Simulation summary

Formula & Space group & System & Method & ΔE_f [eV atom⁻¹] \\
\hline
WPO5F & P21/c & - & HSE06+D3 & -2.22 \\
monoclinic CdZnCa2P2 & Cm, no. 8 & SL with (m, n) = (1, 1) & DFT-r2SCAN & -0.85 \\
Zn3Se2Te & I-4m2 & - & DFT-PBEsol & -0.56 \\
monoclinic InSc6As2Te3 & C2/m, no. 12 & - & DFT-r2SCAN & -1.26 \\